Computed values

Y$_2$C electride by r2SCAN+rVV10 -> formation energy from the elements -0.43 eV atom⁻¹
tetragonal Be$_2$HfF$_8$ (P4/nnc) by r2SCAN -> formation energy from the elements -3.74 eV atom⁻¹
rhombohedral AlC (R-3m) by r2SCAN+rVV10 -> formation energy from the elements -0.03 eV atom⁻¹
monoclinic Sc$_2$InSe$_4$ (C2/m) by r2SCAN -> formation energy from the elements -1.53 eV atom⁻¹
tetragonal Sc$_5$HfPd$_4$ (P4/mmm) by r2SCAN -> formation energy from the elements -0.70 eV atom⁻¹
SnZrCl6 (R-3) by r2SCAN -> formation energy from the elements -1.73 eV atom⁻¹
triclinic C$_{14}$H$_{10}$N$_4$O$_4$ (P-1) by r2SCAN+rVV10 -> formation energy from the elements -0.19 eV atom⁻¹
monoclinic BaCuFeF$_6$ (P2$_1$/c) by r2SCAN+U -> formation energy from the elements -2.85 eV atom⁻¹
monoclinic Cu$_2$InTeS$_2$ (Cc) by r2SCAN -> formation energy from the elements -0.43 eV atom⁻¹
tetragonal Y$_2$Au$_5$P$_2$ (P4/mmm) by HSE06 -> formation energy from the elements -0.52 eV atom⁻¹
cubic Ti$_7$TaC$_8$ (Fm-3m) by r2SCAN -> formation energy from the elements -0.98 eV atom⁻¹
tetragonal YPd$_8$ (I4/mmm) by r2SCAN -> formation energy from the elements -0.40 eV atom⁻¹
orthorhombic Na$_2$HgCl$_4$ (Cmmm) by r2SCAN -> formation energy from the elements -1.53 eV atom⁻¹
Sc3O2S2 (C2/m) by r2SCAN -> formation energy from the elements -2.94 eV atom⁻¹
monoclinic Ca$_2$NpPuP$_4$ (P2/m) by r2SCAN -> formation energy from the elements -1.40 eV atom⁻¹
tetragonal La$_2$Ir$_3$ZnSn$_4$ (P-4m2) by r2SCAN -> formation energy from the elements -0.62 eV atom⁻¹
Cu3(TeO3)Cl3 (P-1) by r2SCAN+U -> formation energy from the elements -0.90 eV atom⁻¹
rhombohedral SrAg$_4$Sb$_2$ (R-3m) by PBEsol -> formation energy from the elements -0.32 eV atom⁻¹
tetragonal NbCo$_2$B$_2$ (I4/mmm) by PBEsol -> formation energy from the elements -0.62 eV atom⁻¹
trigonal In$_6$Rh$_2$Pt (P-3m1) by LDA (remark: doubtful: it includes the strain energy of another functional's geometry) -> formation energy from the elements -0.23 eV atom⁻¹
trigonal Ga$_3$Al$_3$P$_4$As$_2$ (P3m1) by r2SCAN -> formation energy from the elements -0.59 eV atom⁻¹
BaSr2ZrSn2O9 (P3m1) by PBEsol -> formation energy from the elements -2.66 eV atom⁻¹
Rh2MnAl (P4/mmm) by PBEsol -> formation energy from the elements -0.63 eV atom⁻¹
tetragonal TiPt$_4$Zn$_2$Ga (P4/mmm) by r2SCAN -> formation energy from the elements -0.73 eV atom⁻¹
cubic In$_4$GeS$_8$ (F-43m) by r2SCAN+rVV10 -> formation energy from the elements -0.57 eV atom⁻¹
orthorhombic MgRhAu (Cmcm) by r2SCAN -> formation energy from the elements -0.32 eV atom⁻¹
rhombohedral NaScPoTe (R-3m) by PBEsol -> formation energy from the elements -1.05 eV atom⁻¹
monoclinic Sc$_2$NiGe$_3$ (Cm) by r2SCAN -> formation energy from the elements -0.64 eV atom⁻¹
Li3ScAs2 (P-3m1) by PET-MAD-S 1.6 (machine-learned potential) -> formation energy from the elements -1.06 eV atom⁻¹
monoclinic CeBr$_4$ (C2/m) by r2SCAN+rVV10 -> formation energy from the elements -1.73 eV atom⁻¹
rhombohedral Sr$_6$CdSn(BO$_3$)$_6$ (R-3) by r2SCAN -> formation energy from the elements -2.82 eV atom⁻¹
monoclinic Ca$_3$Al$_2$TiO$_8$ (P2$_1$) by r2SCAN -> formation energy from the elements -3.36 eV atom⁻¹